AlB6As7 in R3 | WC | volume of the conventional unit cell (hexagonal axes): 621.7 Å³ | number of atoms in the cell: 42
LaLu2Pt2 in P3m1 | r2SCAN | volume of the conventional unit cell (5 atoms): 124.5 Å³
CaAg4Au in R3m | PBEsol | volume of the conventional unit cell (hexagonal axes): 345.7 Å³ | number of formula units Z: 3
La3PSeS in C2 | HSE06 | volume of the conventional unit cell: 323.1 Å³ | number of atoms in the cell: 12 | volume per atom: 26.92 Å³
NiCd3O4 in Pmmm | r2SCAN | volume of the conventional unit cell: 96.65 Å³ | number of atoms in the cell: 8
Nb3TiMo4 in P4/mmm | HISS | volume of the conventional unit cell: 129.3 Å³ | number of atoms in the cell: 8
TiMoSi2 in Pmm2 | r2SCAN | volume of the conventional unit cell (4 atoms): 57.94 Å³
MgZnSi2O6 in C2/c | r2SCAN | volume of the conventional unit cell: 434.8 Å³ | number of formula units Z: 4 | volume per atom: 10.87 Å³
Ca7La16BeSn8O48 in R3 | HSE06 | volume of the conventional unit cell (hexagonal axes): 3420 Å³ | number of formula units Z: 3 | volume per atom: 14.25 Å³
Y3PdNiCuSi3 in P-6 | SevenNet-0 (machine-learned potential) | volume of the conventional unit cell: 161.9 Å³ | number of atoms in the cell: 9 | volume per atom: 17.99 Å³
ScIrFeGa in F-43m | r2SCAN | volume of the conventional unit cell (16 atoms): 238.3 Å³
Ba2Au3 in R-3m | PET-OMAD-S (machine-learned potential) | volume of the conventional unit cell (hexagonal axes, Z = 3): 460.9 Å³ | volume per atom: 30.72 Å³